formula  space group  case  method  result
RhSb  Pnma  -  r2SCAN meta-GGA  shear modulus 64 GPa; Young's modulus 167 GPa
elpasolite Cs<sub>2</sub>KYbF<sub>6</sub>  -  -  r2SCAN meta-GGA  electron density of states mass 23 m_e; effective density of conduction states at 300 K 2.8e+21 per cm³; distance to the next conduction band of its spin 4.05 eV; distance to the conduction bottom of the other spin 4.07 eV; hole density of states mass 41 m_e; effective density of valence states at 300 K 6.6e+21 per cm³
Cu<sub>2</sub>AlSe<sub>2</sub>S  Cc  -  r2SCAN meta-GGA  nearest neighbours (Cu–S) 2.24 Å; nearest neighbours (Al–S) 2.25 Å; nearest neighbours (Cu–Se) 2.37 Å; nearest neighbours (Al–Se) 2.38 Å
Cu3SbTe4  I-42m  -  HSE06 hybrid DFT  calculated band gap with spin-orbit coupling 0.00 eV
Ba2AlH7  C2/c  at 300 K  r2SCAN meta-GGA  lattice thermal conductivity (a) 4.9 W/(m K); lattice thermal conductivity (b) 3.3 W/(m K); lattice thermal conductivity (c) 4.2 W/(m K)
ZrMoGa3  P63/mmc  -  r2SCAN meta-GGA  density 7.36 g/cm³; energy above competing phases 317 meV/atom; cohesive energy 4.11 eV/atom; states at Fermi level 0.47 per eV per atom
Ta<sub>8</sub>PdPt  P-1  -  r2SCAN meta-GGA  mean distance from Pd to its 14 nearest neighbours 3.022 Å
Mo3AuN  Pm-3m  -  r2SCAN meta-GGA  plasma frequency 5.29 eV; rms Fermi velocity 4.30 ×10⁵ m/s; resistivity times mean free path 8.11 ×10⁻¹⁶ Ω m²
ZrAgZn  P63/mmc  -  r2SCAN meta-GGA  mean Bader basin volume (Zr) 15.8 Å³; mean Bader basin volume (Ag) 20.9 Å³; mean Bader basin volume (Zn) 16.1 Å³
ZrPt<sub>2</sub>SSe<sub>5</sub>  P3m1  +0.75% uniaxial deformation along [0001]  r²SCAN+D3(BJ)  lowest optical phonon at the zone centre (negative if imaginary) 23.91 cm⁻¹
CaV<sub>2</sub>O<sub>6</sub>  C222  -  r2SCAN meta-GGA  mean electron effective mass 4.20 electron masses
Ba<sub>3</sub>Nb<sub>2</sub>O<sub>7</sub>  I4/mmm  -  r2SCAN meta-GGA  phonon energy below which half of the resistivity at 77 K lies 14 meV